Simulation summary

MgCd2Se2S (Cmc21), Cd 3d5/2 core level; hybrid DFT (HSE06); binding energy from the valence band top 401.47 eV